BeCd3Se4 (P-43m) by the study of doping limits (r2SCAN+rVV10, against HSE06's band edges) => n-type doping limit below the conduction-band bottom -0.28 eV, p-type doping limit above the valence-band top -0.16 eV, lower doping limit -0.28 eV